DFT results

TaIr3 (Pm-3n); DFT (PBE); unit cell volume: 126.6 Å³; number of atoms in the cell: 8
ordered BaHf$_{0.5}$Zr$_{0.5}$O$_{3}$ (P4/mmm); DFT (PBEsol); cell volume: 145.3 Å³; number of atoms in the cell: 10